Simulation summary

PdIrSbO$_6$ (space group P$\bar{3}$1c, no. 163); r²SCAN; spin polarization ratio at the Fermi level: 100 %